Calculated properties

crystal	space group	theory	number of interstitial electrons per formula unit
YMg12	I4/mmm, tetragonal	r2SCAN meta-GGA	9.11
Dy5Au2Sb	I4/mcm	r2SCAN meta-GGA	0.11
Sc3Zr	P-6m2	r2SCAN meta-GGA	0.21
Ba2Ni3	P-3m1, trigonal	r²SCAN+rVV10	0.12
Ca5PtGa2	I4/mcm, tetragonal	r2SCAN meta-GGA	0.04
SrCa7	Fm-3m, cubic	r2SCAN meta-GGA	0.61